Crystal & Symmetry & Functional & Remark & Result \\
\hline
PrFe2GaPb & I4mm & SevenNet-l3i5 (machine-learned potential) & not the ground state & volume of the conventional unit cell 201.2 Å³; number of formula units Z 2 \\
AsMo$_{3}$ & Pm$\bar{3}$n & MACE-MPA-0 (machine-learned potential) & - & volume of the conventional unit cell (Z = 2) 122.5 Å³ \\
LiNaSc$_{2}$Te$_{4}$ & P4/mmm & GGA-PBE & - & volume of the conventional unit cell 212.7 Å³; number of formula units Z 1 \\
Co$_{3}$Fe$_{2}$Sn & P$\bar{3}$m1 & HSEsol & - & volume of the conventional unit cell (6 atoms) 74.87 Å³ \\
zinc-blende GaP & F-43m & GGA-PBE & - & volume of the conventional unit cell 170.4 Å³; number of formula units Z 4; volume per atom 21.30 Å³ \\
Ca2Sn3O8 & C2/m & optB88-vdW & - & volume of the conventional unit cell 374.2 Å³; number of formula units Z 2 \\
zircon-type CrLuO$_{4}$ & - & MACE-MPA-0 (machine-learned potential) & - & volume of the conventional unit cell 313.2 Å³; number of atoms in the cell 24 \\
CsBiSe2 & R3m & GGA-PBEsol & - & volume of the conventional unit cell (hexagonal axes) 396.7 Å³; number of formula units Z 3; volume per atom 33.06 Å³ \\
SeO$_{2}$ (selenium(IV) oxide) & P4$_{2}$/mnm & BEEF-vdW & - & volume of the conventional unit cell 73.76 Å³; number of formula units Z 2; volume per atom 12.29 Å³ \\
Nb2W & Fmmm & GGA-PBEsol & - & volume of the conventional unit cell 201.0 Å³; number of atoms in the cell 12 \\
ZrNCl (zirconium nitride chloride) & P3m1 & r2SCAN+D4 & - & volume of the conventional unit cell (Z = 1) 56.88 Å³ \\
AlO$_{3}$Pb & Pm$\bar{3}$m & GGA-PBEsol & - & volume of the conventional unit cell (Z = 1) 53.66 Å³; volume per atom 10.73 Å³ \\
FeO$_{6}$RuSr & P$\bar{3}$1m & SevenNet-0 (machine-learned potential) & - & volume of the conventional unit cell 246.4 Å³; number of atoms in the cell 18; volume per atom 13.69 Å³ \\
KCl2 & I4/mmm & r2SCAN+rVV10 & - & volume of the conventional unit cell 365.5 Å³; number of atoms in the cell 12; volume per atom 30.46 Å³ \\
Co$_{6}$Ge$_{6}$Hf & P6/mmm & MACE-MPA-0 (machine-learned potential) & - & volume of the conventional unit cell 173.1 Å³; number of atoms in the cell 13 \\
AlHfZn$_{4}$ & P6/mmm & DFT-LDA & - & volume of the conventional unit cell (Z = 1) 89.47 Å³ \\
Rb2Te3 & Cmc21 & r2SCAN+rVV10 & - & volume of the conventional unit cell 806.4 Å³; number of atoms in the cell 20; volume per atom 40.32 Å³ \\
C$_{2}$NTi$_{3}$ & P$\bar{3}$m1 & r²SCAN & - & volume of the conventional unit cell (6 atoms) 59.76 Å³ \\
B$_{4}$Co$_{3}$Mn & Pm & r²SCAN & - & volume of the conventional unit cell 62.56 Å³; number of formula units Z 1 \\
AsB$_{2}$P & P$\bar{4}$m2 & TM & - & volume of the conventional unit cell (4 atoms) 49.77 Å³ \\
ZrGe$_{2}$ (zirconium digermanide) & Fddd & r2SCAN+rVV10 & - & volume of the conventional unit cell 429.7 Å³; number of atoms in the cell 24 \\
Sr2FeO4 & I4/mmm & r²SCAN & - & volume of the conventional unit cell 182.6 Å³; number of formula units Z 2 \\
Ce$_{16}$Cu$_{2}$O$_{40}$Zr$_{3}$ & I4/m & r²SCAN & - & volume of the conventional unit cell 1570 Å³; number of atoms in the cell 122 \\
CdHgSTe & Cm & r²SCAN & - & volume of the conventional unit cell 483.8 Å³; number of formula units Z 4 \\